First-principles data

La2Ir3RhGe4 (space group P-4m2); PET-OMat-S (machine-learned potential); volume of the unit cell 190.3 Å³; number of atoms in the cell 10
CoTaMo4 (space group Cmmm); EAM (force field); volume of the unit cell (12 atoms) 185.2 Å³